Calculations on CdBeSSe [Pmn21, orthorhombic] (biaxially strained by +1.6% in the (001) plane) with r²SCAN+D4 yield a mean electronic relative permittivity of 5.622 and a long-wavelength refractive index (mean over directions) of 2.371.
With HSE06+SOC, we obtain for the GaAsSb (Sb fraction 0.8125)–AlGaSb (Al fraction 0.4375) heterointerface on a (110) GaSb substrate an electron barrier from the first layer into the second of 0.665 eV, a hole barrier from the first layer into the second of 0.131 eV, a theoretical first layer's gap of 0.312 eV and a theoretical second layer's gap of 1.107 eV.
With r²SCAN+D3, we obtain for Tl2Hg3Se4 [C2/c] a formation energy of -0.34 eV per atom.
Calculations on Ba3Ho2Cu2PtO10 [C2/m] with r²SCAN+U yield a largest spin moment within a sphere without 4f moments of 0.63 μB.
With r2SCAN meta-GGA, we obtain for Mg2(BO3)F [Pnma, orthorhombic] (for T = 300 K) a median free path (heat carriers) of 19 nm, a median speed (heat carriers) of 3.9 km/s and a median lifetime (heat carriers) of 4.3 ps.
Calculations on TaWAl2 [Pm] with r2SCAN meta-GGA yield a mean interband ε2 from 800 to 2500 nm of 26.
With r2SCAN meta-GGA, we obtain for Ti8Cu3Zn [P4/mmm, tetragonal] a theoretical band gap of 0.00 eV.
Calculations on Li2SrPbO4 [I-42m] with r²SCAN shifted to the HSE06 gap yield a refractive index at long wavelengths of 1.99, an electronic permittivity of 3.97, a refractive index at 589 nm of 2.09, a birefringence at long wavelengths of 0.025, a birefringence at 589 nm of 0.023 and a Abbe number of 12.
Calculations on V3Ni2Rh3 [Pmmm, orthorhombic] with r2SCAN meta-GGA yield a formation energy of -0.32 eV per atom.
Calculations on BaPd2Zn2 [I4/mmm, tetragonal] with r2SCAN meta-GGA yield a states at the Fermi level per eV per atom of its element (Ba 5d) of 0.50, a states at the Fermi level per eV per atom of its element (Pd 4d) of 0.20 and a states at the Fermi level per eV per atom of its element (Zn 3d) of 0.005.
Calculations on MgMoPd6 [P4/mmm, tetragonal] with r2SCAN meta-GGA yield a nearest neighbours (Mo–Pd) of 2.72 Å, a nearest neighbours (Pd–Pd) of 2.72 Å and a nearest neighbours (Mg–Pd) of 2.76 Å.
With r2SCAN meta-GGA, we obtain for La3MnFe8 [R3m, rhombohedral] an electrons per atom (filled shells, La 5d) of 2.9, a band centre from the Fermi level (filled shells, La 5d) of -2.39 eV, an electrons per atom (filled shells, La 4f) of 0.3, a band centre from the Fermi level (filled shells, La 4f) of -1.54 eV, an electrons per atom (filled shells, Mn 3d) of 5.5 and a band centre from the Fermi level (filled shells, Mn 3d) of -2.73 eV.
Calculations on N_{Si} in hexagonal CrSi2 (growth conditions giving the lowest defect formation energy) with r²SCAN with HSE06 band edges (remark: further charges may be stable) yield a formation energy with Fermi level in mid gap of 4.50 eV.
Calculations on Si4S7O [P1] with MACE-MPA-0 (machine-learned potential) yield a volume of 22.2 Å³ per atom.
Calculations on Ti2AgSn [P4/mmm] with r2SCAN meta-GGA yield a mean interband ε2 from 800 to 2500 nm of 30.
With rVV10, we obtain for a sheet of Li2SeI6 [R-3, rhombohedral] (3-layer) a cleavage energy of 0.32 J/m².
Calculations on AgAl5Se8 [P-42m, tetragonal] with r²SCAN+rVV10 yield a hole mass (in the ab plane) of 0.66 m_e.
Calculations on Ga3Ge [P63/mmc, hexagonal] with r2SCAN meta-GGA yield an electrons per atom (filled shells, Ga 4s) of 1.3, a band centre from the Fermi level (filled shells, Ga 4s) of -5.06 eV, an electrons per atom (filled shells, Ga 4p) of 1.7, a band centre from the Fermi level (filled shells, Ga 4p) of -4.75 eV, an electrons per atom (filled shells, Ge 4s) of 1.5 and a band centre from the Fermi level (filled shells, Ge 4s) of -7.37 eV.
Calculations on HgGeI2 [R3m] with r²SCAN+rVV10 shifted to the HSE06 gap yield a refractive index at 589 nm (across c) of 3.18 and a refractive index at 589 nm (along c) of 3.20.
With r2SCAN meta-GGA, we obtain for LaNiC2 [Amm2, orthorhombic] an interband ε2 (0.5 eV) of 3.0, an interband ε2 (0.75 eV) of 4.2, an interband ε2 (1 eV) of 6.8, an interband ε2 (1.25 eV) of 9.6, an interband ε2 (1.5 eV) of 14 and an interband ε2 (2 eV) of 11.
With AFQMC on cohesion (with the RPA's size correction), we obtain for SiSe [Cmc21, orthorhombic] a cohesive energy by AFQMC of 4.047 eV per atom and a share of the cohesive energy that comes from correlation of 43 %.
With r²SCAN+rVV10, we obtain for C6H10N18O4 [P21/c, monoclinic] a nearest neighbours (H–N) of 1.02 Å, a nearest neighbours (O–N) of 1.22 Å, a nearest neighbours (C–N) of 1.32 Å and a nearest neighbours (N–N) of 1.32 Å.
With r²SCAN+rVV10, we obtain for the (0 1 1) facet of monoclinic CsSnCl3 (outermost layer Cl, subsurface Sn, Cl and Sn) a theoretical gap at face of 2.58 eV.
Calculations on Na2Ti6O13 [C2/m, monoclinic] with r2SCAN meta-GGA yield a shear modulus of 38.7 GPa, a Young's modulus of 106 GPa, a Poisson ratio of 0.36, a density of 3.51 g/cm³, a hydrostatic bulk modulus of 122 GPa and a universal anisotropy index of 4.1.